Computed values

Task: estimate the r2SCAN+rVV10 result for the cobalt vanadium telluride CoVTe₂ (P2₁/c).
Answer: volume 22.7 Å3/atom

Task: estimate the r2SCAN+U result for LaCoSeO6 (P312).
Answer: rms atomic displacement of lanthanum per Cartesian direction at 298 K 0.076 Å, rms atomic displacement of cobalt per Cartesian direction at 298 K 0.060 Å, rms atomic displacement of selenium per Cartesian direction at 298 K 0.058 Å and rms atomic displacement of oxygen per Cartesian direction at 298 K 0.081 Å

Task: estimate the r2SCAN+rVV10 result for PbSe(100) covered by SnO(001).
Answer: work of separation W_sep 0.33 J m-2 and shortest nearest-neighbour distance across the interface 3.50 Å

Task: estimate the DFT-r2SCAN result for AlBP2 (P3m1) (at 5 GPa).
Answer: a 3.452 Å, unit-cell edge length c 5.928 Å, mass density 2.707 g/cm^3, average nearest-neighbor distance 2.062 Å, shortest Al–neighbor distance in the first coordination shell 2.236 Å and largest Al–ligand distance in the first coordination shell 2.340 Å

Task: estimate the r2SCAN+rVV10 with HSE06 band edges result for a C-site vacancy (V_C) in C₄H₆N₈S₂ (P2₁/c) (4e site (0.4, 0.07, 0.14)).
Answer: zero-phonon line for hole capture in charge state -1 3.57 eV, dFC (hole capture, initial charge state -1) 1.35 eV, avg. phonon energy (h⁺ capture at q = -1) 35 meV, lower bound on the HR factor for hole capture at charge -1 39.0, crossing-point barrier for nonradiative multiphonon hole capture by the center in charge state -1 0.91 eV and peak emission energy Eem for hole capture at charge -1 (if radiative) 2.22 eV

Task: estimate the DFT-r2SCAN result for Na₂CdSiS₄ (I4̄).
Answer: principal EFG component Vzz at the Cd site 3.13 ×10²¹ V/m², ηQ(Cd) 0.00, principal EFG component Vzz at the Si site 1.01 ×10²¹ V/m², ηQ(Si) 0.00, principal EFG component Vzz at the S site 10.9 ×10²¹ V/m² and ηQ(S) 0.56

Q: What does HLE16 give for Te2SeSO8 (Cm) (+3% biaxial strain in the (010) plane)?
A: The theoretical minimum direct energy gap is 3.432 eV.

Task: estimate the rev-vdW-DF2 result for AlB2-type ZrB₂ (P6/mmm).
Answer: formation energy -1.05 eV/atom
When it is measured, the formation enthalpy is -322.59 kJ/mol (298 K).

Task: estimate the PBEsol+SOC result for the barium iridium germanide BaIrGe₃ (I4mm).
Answer: electrical resistivity along the a axis at 300 K 33 uOhm cm and c-axis resistivity at 300 K 23 uOhm cm

Task: estimate the r2SCAN+U result for the potassium manganese molybdenum oxide KMnMo₂O₈ (P1̄).
Answer: net spin moment 0.00 μ_B/atom

Q: What does Boltzmann equation in r2SCAN+U give for the nickel tantalum oxide NiTa₂O₆ (P4₂/mnm) (temperature: 300)?
A: The average frequency-normalised phonon broadening at 300 K from r2SCAN+U Boltzmann transport calculations is 3.30 % and the off-diagonal share of the phonon thermal conductivity at 300 K in an r2SCAN+U BTE calculation is 9.00 %.

Task: estimate the DFT-HSE06 result for Mg4ZnCdSe6 (C2/m).
Answer: minimum optical phonon frequency ω_min at the Γ point (imaginary modes negative) 39.32 1/cm

Task: estimate the r2SCAN+rVV10 result for PtCu2 (I41/amd).
Answer: rigidity modulus 64 GPa and Young's modulus of elasticity 175 GPa

Q: What does vdW-DF-cx give for a (100) slab of TaCo₂Ni intermetallic (I4̄m2) (d_slab = 7.2 Å)?
A: The net spin moment is 0.34 μ_B/atom.

Q: What does Boltzmann equation in r2SCAN give for the yttrium iridium oxide Y₆IrO₁₂ (R3̄)?
A: The Wigner coherence term as a fraction of the total lattice thermal conductivity at 300 K (r2SCAN, Boltzmann transport) is 8.11 % and the mean fractional phonon linewidth ⟨Γ/ω⟩ at T = 300 K from r²SCAN is 2.0 %.

Task: estimate the DFT-r2SCAN result for the calcium lead oxide Ca₂Pb₃O₈ (R3̄m).
Answer: rigidity modulus 41 GPa and Young's modulus of elasticity 109 GPa